Calculated properties

film of CsPbCl3 (110) on CuGaS2 (101) by r2SCAN+rVV10 → work of separation 0.542 J/m², shortest distance across 2.28 Å, interface dipole -1.02 eV
Ca6ZrSe8 (space group Fm-3m), (111)-plane biaxial strain: +1.2% by HISS → calculated smallest direct gap 2.906 eV
Y6PtSn2 (space group P-62m) by DFT-r2SCAN → states at the Fermi level per eV per atom of its element (Y 4d) 0.63, states at the Fermi level per eV per atom of its element (Pt 5d) 0.15, states at the Fermi level per eV per atom of its element (Sn 5s) 0.009, states at the Fermi level per eV per atom of its element (Sn 5p) 0.29
La2Mg4IrAu (space group Amm2) by DFT-r2SCAN → colour CIELAB (L*) 80, colour CIELAB (a*) 1, colour CIELAB (b*) 0.00, colour CIELAB (C*) 1
Pd6PtZn (space group P4/mmm) by DFT-r2SCAN → permittivity at 633 nm (ε1) -15, permittivity at 633 nm (ε2) 19
TiFeIrAl (space group F-43m) by r2SCAN with HSE06 band edges → p type limit above valence band -0.08 eV, n type limit below conduction band 0.71 eV
Ce(AsO4)Br (space group C2/m) by DFT-r2SCAN → electrons per atom (filled shells, As 4p) 1.1, band centre from the valence band top (filled shells, As 4p) -5.75 eV, electrons per atom (filled shells, O 2p) 4.8, band centre from the valence band top (filled shells, O 2p) -3.39 eV, electrons per atom (filled shells, Br 4p) 5.2, band centre from the valence band top (filled shells, Br 4p) -1.34 eV
beta-pearl ash, electrons by HSE06 with spin–orbit coupling → Seebeck coefficient at 300 K (doping 1e+18 per cm³) -425 μV/K, Seebeck coefficient at 300 K (doping 1e+19 per cm³) -233 μV/K, Seebeck coefficient at 300 K (doping 1e+20 per cm³) -80 μV/K
TiTa5C6 (space group C2/m) by r2SCAN+DMFT at 600 K with a fixed double counting, paramagnetic → paramagnet's gap by DMFT 0.0 eV, mass enhancement by DMFT 1.02, electronic heat capacity coefficient γ by DMFT, per formula unit 9.1 mJ/(mol K²), largest instantaneous local moment along one axis by DMFT 1.49 μB, paramagnet's largest lasting local moment along one axis by DMFT 0.04 μB
TlHg2UBr6 (space group Fm-3m) by r2SCAN+U → sizes of spin moments (with spin-orbit coupling, U) 1.16 μB
NiRu2PtAl4 (space group R-3m) by DFT-r2SCAN → interband ε2 (3 eV) 8.4, interband ε2 (5 eV) 6.9
LaAgNb2O7 (space group I-4m2) by DFT-r2SCAN → mean Bader charge (Ag) 0.74 e, mean Bader charge (La) 2.20 e, mean Bader charge (Nb) 2.85 e, mean Bader charge (O) -1.23 e